First-principles data

Compound; Space group; Theory; Result
Ac2ONBr; I-4m2; r2SCAN+rVV10; "unit-cell volume 245.2 Å³; number of formula units Z 2"
Ba2CuGa; R3m; r2SCAN+rVV10; "unit-cell volume (hexagonal axes) 454.4 Å³; number of atoms in the cell 12"
Ag4In4Se5S3; P1; HSE06; "unit-cell volume 430.8 Å³; number of atoms in the cell 16"
CoPtSe4; P2/c; r2SCAN+rVV10; "unit-cell volume 228.7 Å³; number of formula units Z 2"
Cs6AgAu2I3; C2/m; r2SCAN+rVV10; "unit-cell volume 1248 Å³; number of atoms in the cell 24"
gamma-Nb4N3; I4/mmm; CHGNet 0.3.0 (machine-learned potential); unit-cell volume (Z = 2) 170.7 Å³
Ca3Ta5O15; P4/mbm; r2SCAN; "unit-cell volume 595.7 Å³; number of formula units Z 2; volume per atom 12.95 Å³"
Rb2AgAuH6; I4/mmm; r2SCAN; "unit-cell volume (Z = 2) 323.6 Å³; volume per atom 16.18 Å³"
Na2ClBr; P-4m2; HSE06; unit-cell volume (4 atoms) 130.8 Å³
MgCdS2; P4/mmm; r2SCAN; "unit-cell volume 76.58 Å³; number of formula units Z 1"
IrCu2Al3; Cmmm; PET-OMat-S (machine-learned potential); "unit-cell volume 161.2 Å³; number of atoms in the cell 12"
MgSnSbAs; Cc; r2SCAN; "unit-cell volume 496.1 Å³; number of atoms in the cell 16"
Cu3VTe4; P-43m; PBE; unit-cell volume (8 atoms) 210.8 Å³
Zr3Pb; P63/mmc; r2SCAN; "unit-cell volume 183.1 Å³; number of atoms in the cell 8; volume per atom 22.89 Å³"
Pd5Si; R32; r2SCAN+SOC; unit-cell volume (hexagonal axes, Z = 3) 259.2 Å³
NiWO4; P312; r2SCAN+U; unit-cell volume (18 atoms) 188.8 Å³
AlMo4N5; R3m; r2SCAN; "unit-cell volume (hexagonal axes) 1218 Å³; number of formula units Z 12; volume per atom 10.15 Å³"
MgLa2TiO6; C2/m; MACE-MPA-0 (machine-learned potential); "unit-cell volume 248.8 Å³; number of formula units Z 2"
Mg3Al2Si3O12; Ia-3d; r2SCAN; "unit-cell volume 1501 Å³; number of atoms in the cell 160"
NaBa16Ag7Sc8O32; I4/mmm; r2SCAN; "unit-cell volume (Z = 2) 2299 Å³; volume per atom 17.96 Å³"
HfTiN2; P4/mmm; PBEsol; "unit-cell volume 41.92 Å³; number of atoms in the cell 4"
W3B; Cmcm; r2SCAN; unit-cell volume (Z = 4) 212.3 Å³
Sn2Si3Ge5C10; C2; GFN1-xTB (tight binding); "unit-cell volume 487.3 Å³; number of formula units Z 2"
BaLaTi2N5; P4/mmm; r2SCAN; "unit-cell volume 128.7 Å³; number of atoms in the cell 9"
gamma-Ge3N4; Fd-3m; PBE+D3(BJ); "unit-cell volume (56 atoms) 573.0 Å³; volume per atom 10.23 Å³"
NaLaHfZrO6; Cm; r2SCAN; "unit-cell volume 267.9 Å³; number of formula units Z 2"
LiMg31O32; Pm-3m; r2SCAN; "unit-cell volume (64 atoms) 593.9 Å³; volume per atom 9.280 Å³"
Mg2SiGeO6; R3; r2SCAN; "unit-cell volume (hexagonal axes) 273.0 Å³; number of formula units Z 3"
Ag6AuZn2; C2/m; r2SCAN; "unit-cell volume 298.8 Å³; number of atoms in the cell 18"
Mg2Pt4Pd2B; I4/mmm; vdW-DF2; "unit-cell volume 292.0 Å³; number of atoms in the cell 18"
orthorhombic MgGeN2; Pna21; r2SCAN+rVV10; unit-cell volume (Z = 4) 187.0 Å³
Os3IrAl5Si; P4mm; r2SCAN; unit-cell volume (10 atoms) 135.1 Å³